First-principles data

Sr2CrReO6 (space group I4/m) was studied in r2SCAN, where its unit cell volume (Z = 2) equals 238.0 Å³.
Sn₂PbSe₃ (space group Immm, #71) was studied in PET-OMat-S (machine-learned potential), where its unit-cell volume (12 atoms) equals 342.6 Å³.
TiHf₃Se₈ (space group P2/m, #10) was studied in r²SCAN+D3(BJ), where its unit-cell volume (12 atoms) equals 293.2 Å³.
Au2ZnSnTe4 (space group I-4) was studied in r2SCAN, where its unit cell volume (Z = 2) equals 503.9 Å³.
rock-salt hafnium(III) nitride was studied in LDA, where its unit-cell volume (8 atoms) equals 88.95 Å³.
Within r2SCAN, LiAuGa (space group F-43m) is found to have a cell volume (12 atoms) of 220.2 Å³ and a volume per atom of 18.35 Å³.
barium iron tantalate (space group P4/mmm, #123) was studied in MACE-MPA-0 (machine-learned potential) (remark: not the ground state), where its unit cell volume equals 139.4 Å³ and its number of atoms in the cell equals 10.
La2Zn2Cu (space group C2/m) was studied in PET-MAD-S 1.6 (machine-learned potential) (remark: doubtful: it relaxed to a cell whose proportions differ from the given one's by over 8%), where its conventional cell volume (Z = 4) equals 463.0 Å³.